Compound; Symmetry; Case; Theory; Remark; Result; observed
In7GeIrO8; F-43m; at T = 600 K; DFT (r2SCAN); -; "ω at 50% κ_ph accumulation (100 nm grains) 48 1/cm; ω at 90% κ_ph accumulation (100 nm grains) 129 1/cm"; -
Ga4Bi3As; P-43m; -; r2SCAN+rVV10; -; "average Bader volume of Ga 21.4 Å³; average Bader volume of Bi 38.6 Å³; average Bader volume of As 31.3 Å³"; -
AgHg2GaS4; I-42m; Mn atom occupying a Ga lattice site (Mn_Ga); r2SCAN with HSE06 band edges; further charges may be stable; emission linewidth at room temperature for electron capture by the +1 charge state 0.26 eV; -
Cs2Sn2Cl5I; Amm2; -2% equibiaxial strain in (001); hybrid DFT (HSE06); -; volume per atom 37 Å^3/atom; -
Ni3GaSb; P-6m2; (11-20) facet; RPBE; -; "COOH adsorption energy using the revised PBE functional of Hammer, Hansen and Nørskov -0.39 eV; HCOO adsorption energy using the revised PBE functional of Hammer, Hansen and Nørskov -0.80 eV; difference in adsorption energies ΔΔE_ads(COOH − HCOO) at the RPBE level 0.41 eV"; -
CaCo3(P2O7)2; P21/c; -; r2SCAN+U shifted to the HSE06 gap; -; "index of refraction along b at a wavelength of 589 nm 1.71; index of refraction at 589 nm along a principal axis tilted 35° from a 1.71; n (λ = 589 nm, E at 13° to c) 1.73"; -
Ta2FeRu5B2; P4/mbm; -; r2SCAN + spin-orbit coupling; -; Fe orbital magnetic moment (spin quantization axis along c) 0.049 μB; -
monoclinic ZrO2; P21/c; Ga on Zr's site; hybrid DFT (HSE06); the host may rearrange around Ga_Zr(+1); spin magnetic moment in the +1 charge state 2 μB; -
CdAlSbS; R3m; (11-20) facet; PET-MAD, on structures that it relaxed and DFT didn't; on (11−20), with the saddle 0.44 eV below the gas; energy barrier for dissociating gaseous H2O on the surface from a machine learning force field (MLFF), with structures optimised by the same model 0.00 eV; -
87R-SiC; R3m; -; DFT (r2SCAN); -; "ΔE_hull 0.0 meV per atom; cohesive energy E_c 6.44 eV atom⁻¹; ρ_calc 3.22 g/cc"; "SiC (2H wurtzite, P63mc): density = 3.2 g/cm³ (single crystal, X-ray density, X-ray diffraction); SiC (phase not stated): cohesive energy = 283 kcal/mol, or 6.14 eV per atom (heat of vaporization)"
Ba4SbAsO; I4mm; at 300 K; r2SCAN+rVV10; -; "ω at 50% κ_ph accumulation 29 1/cm; ω at 90% κ_ph accumulation 262 1/cm"; -
Mg2MoPt3; P4/mmm; -; MACE-MPA-0 (machine-learned potential); -; B_0 168 GPa; -
titanite-type CaAlSiO4F; -; N atom occupying an O lattice site (N_O), at (0.1, 0.21, 0.61), Wyckoff 8f; hybrid DFT (HSE06); -; "transition level ε(2+/3+) measured from the VBM 0.12 eV; transition level ε(2+/3+) measured down from the CBM 7.15 eV; transition level ε(+/2+) measured from the VBM 1.45 eV; transition level ε(+/2+) measured down from the CBM 5.82 eV; transition level ε(0/+) measured from the VBM 1.62 eV; transition level ε(0/+) measured down from the CBM 5.65 eV"; -
Y3MgC; Pm-3m; -; DFT (r2SCAN); -; "volume dependence of the magnetic moment, ∂ln m/∂ln V -0.24; K 70.1 GPa"; -
BaRu2O6; P-31m; -; DFT (r2SCAN); -; "ΔE_hull 0.0 meV per atom; cohesive energy E_c 5.19 eV atom⁻¹; ρ_calc 5.38 g/cc"; -
Cu2InGa4; C2/m; +1.5% equibiaxial strain in (100); DFT (r2SCAN); doubtful; E(ε) − E(0) 2.979 meV per atom; -